CoAsO4 (C2/m) by MACE-MPA-0+D3(BJ) (machine-learned potential) → conventional cell volume (Z = 2) 128.6 Å³